First-principles data

- LiMn2ScO6 in #146: r2SCAN+U unit cell volume (hexagonal axes, 30 atoms) 298.2 Å³, volume per atom 9.940 Å³
- YZrCu2Ga2 in #187: r2SCAN meta-GGA cell volume (6 atoms) 107.5 Å³
- Ti2WMoC4 in C2/m: r2SCAN meta-GGA unit cell volume 162.9 Å³, number of formula units Z 2
- NaHoCl4 in #13: r2SCAN+rVV10 unit cell volume 314.9 Å³, number of formula units Z 2
- Ni2PdSnO5 in #6: r2SCAN+U+rVV10 conventional cell volume (Z = 8) 784.8 Å³
- Pd2Si in #225: vdW-DF3-opt1 volume of the conventional unit cell (Z = 4) 184.0 Å³, volume per atom 15.33 Å³
- Y3RuAl3Si2 in #189: SevenNet-0 (machine-learned potential) unit cell volume 175.6 Å³, number of atoms in the cell 9
- Sr4ZnCdGe4O2S12 in P-4: SevenNet-0 (machine-learned potential) conventional cell volume 583.4 Å³, number of formula units Z 1